At the r2SCAN + spin-orbit coupling level, n-type conduction in tetragonal Ag$_2$HgSiS$_4$ [#121] (remark: The undoped crystal's own electrons and holes change the coefficient by 10 μV/K or more up to 10¹⁸ per cm³ at 900 K, and the second set's often at heavier doping and lower temperature too. Those values hang on the gap, and on giving electrons and holes the same relaxation time. r2SCAN usually makes a gap too narrow. HSE06 gives these bands a gap of 1.53 eV) shows a max. power factor/τ (Seebeck magnitude ≥ 100 μV/K, T = 300 K) of 1.8 ×10¹⁰ W/(m K² s), a max. power factor/τ (Seebeck magnitude ≥ 100 μV/K, T = 600 K) of 5.0 ×10¹⁰ W/(m K² s) and a max. power factor/τ (Seebeck magnitude ≥ 100 μV/K, T = 900 K) of 18 ×10¹⁰ W/(m K² s).

At the DFT-r2SCAN level, Mg2Co2Ge [P4/mbm] shows a heat of formation of -0.04 eV per atom.